compound; symmetry; method; result
AgCuBr2 (silver copper bromide); Cm; r²SCAN+rVV10 shifted to the HSE06 gap; "refractive index at 589 nm (at 20° from c) 2.11; refractive index at 589 nm (along b) 2.16; refractive index at 589 nm (at 12° from a) 2.18"
Cd2Li2O6Te; C2/m; r²SCAN shifted to the HSE06 gap; "refractive index at 589 nm (perpendicular to the ab plane) 1.82; refractive index at 589 nm (along a) 1.89; refractive index at 589 nm (along b) 1.90"
KTlPdBr6 (potassium thallium palladium bromide); C2; r²SCAN+rVV10 shifted to the HSE06 gap; "refractive index at 589 nm (at 40° from c) 2.05; refractive index at 589 nm (at 50° from a) 2.35; refractive index at 589 nm (along b) 2.44"
C7H6Cl2O3S; P-1; r²SCAN+rVV10 shifted to the HSE06 gap; "refractive index at 589 nm (at 29° from c) 1.68; refractive index at 589 nm (at 45° from b) 1.73; refractive index at 589 nm (at 46° from a) 1.78"
RbMnGaF6 (rubidium manganese gallium fluoride); P312; r²SCAN+U shifted to the HSE06 gap; "refractive index at 589 nm (across c) 1.41; refractive index at 589 nm (along c) 1.40"
Ga2SnI6 (gallium tin iodide); R3; r²SCAN+rVV10 shifted to the HSE06 gap; "refractive index at 589 nm (across c) 2.54; refractive index at 589 nm (along c) 2.57"
BaSrTaN3 (barium strontium tantalum nitride); C2/c; r²SCAN shifted to the HSE06 gap; "refractive index at 589 nm (nearly perpendicular to the bc plane) 2.57; refractive index at 589 nm (along b) 2.63; refractive index at 589 nm (at 8° from c) 2.81"
Ge2InO8Ta; I-4m2; r²SCAN shifted to the HSE06 gap; "refractive index at 589 nm (across c) 1.98; refractive index at 589 nm (along c) 2.08"
Bi2O10SeTe2; C2/c; r²SCAN shifted to the HSE06 gap + spin-orbit coupling; "refractive index at 589 nm (at 8° from a) 2.08; refractive index at 589 nm (along b) 2.11; refractive index at 589 nm (nearly perpendicular to the ab plane) 2.21"
Pb7Bi4Se13 (lead bismuth selenide); C2/m; r²SCAN shifted to the HSE06 gap + spin-orbit coupling; "refractive index at 589 nm (along b) 5.00; refractive index at 589 nm (at 32° from c) 4.77; refractive index at 589 nm (at 25° from a) 5.08"
Bi3SnO7; C2221; r²SCAN shifted to the HSE06 gap; "refractive index at 589 nm (along a) 1.72; refractive index at 589 nm (along b) 2.39; refractive index at 589 nm (along c) 2.40"
Ba3Hf2S7 (barium hafnium sulfide); I4/mmm; r²SCAN+rVV10 shifted to the HSE06 gap; "refractive index at 589 nm (across c) 2.85; refractive index at 589 nm (along c) 2.83"
YCrSnO6; Cc; r²SCAN+U shifted to the HSE06 gap; "refractive index at 589 nm (along b) 2.88; refractive index at 589 nm (at 20° from a) 3.32; refractive index at 589 nm (at 19° from c) 3.41"
Sm(NO3)3·6H2O; P-1; r²SCAN+rVV10 shifted to the HSE06 gap; "refractive index at 589 nm (at 37° from a) 1.54; refractive index at 589 nm (at 8° from c) 1.58; refractive index at 589 nm (at 24° from b) 1.67"
AuV2O6 (gold vanadium oxide); C2/c; r²SCAN+U shifted to the HSE06 gap; "refractive index at 589 nm (perpendicular to the bc plane) 0.15; refractive index at 589 nm (along c) 2.29; refractive index at 589 nm (along b) 2.38"
Ho2O6S; C2/c; r²SCAN shifted to the HSE06 gap; "refractive index at 589 nm (perpendicular to the bc plane) 1.83; refractive index at 589 nm (along c) 1.88; refractive index at 589 nm (along b) 1.89"
ordered PbTe0.5Se0.5; R-3m; r²SCAN+rVV10 shifted to the HSE06 gap; "refractive index at 589 nm (across c) 6.85; refractive index at 589 nm (along c) 6.61"
ordered Hg0.5Cd0.5S; P3m1; r²SCAN+rVV10 shifted to the HSE06 gap; "refractive index at 589 nm (across c) 2.63; refractive index at 589 nm (along c) 2.65"
CsFeOsO6 (cesium iron osmium oxide); P312; r²SCAN+U shifted to the HSE06 gap; "refractive index at 589 nm (across c) 2.88; refractive index at 589 nm (along c) 2.35"
H4O5RbSb; P-1; r²SCAN shifted to the HSE06 gap; "refractive index at 589 nm (nearly perpendicular to the bc plane) 1.62; refractive index at 589 nm (at 8° from b) 1.63; refractive index at 589 nm (at 5° from c) 1.64"
C11H10N4O3; P-1; r²SCAN+rVV10 shifted to the HSE06 gap; "refractive index at 589 nm (at 55° from c) 1.48; refractive index at 589 nm (at 31° from a) 1.93; refractive index at 589 nm (at 36° from c) 1.95"
Br2ClPr; P2_1/m; r²SCAN+rVV10 shifted to the HSE06 gap; "refractive index at 589 nm (at 28° from a) 2.05; refractive index at 589 nm (at 54° from c) 2.09; refractive index at 589 nm (along b) 2.11"
CuNpSe2 (copper neptunium selenide); P2_1/c; r²SCAN shifted to the HSE06 gap; "refractive index at 589 nm (at 5° from a) 3.47; refractive index at 589 nm (along b) 3.74; refractive index at 589 nm (nearly perpendicular to the ab plane) 3.91"
ordered CrSI0.5Cl0.5; Pmm2; r²SCAN+rVV10 shifted to the HSE06 gap; "refractive index at 589 nm (along a) 3.10; refractive index at 589 nm (along b) 3.24; refractive index at 589 nm (along c) 2.79"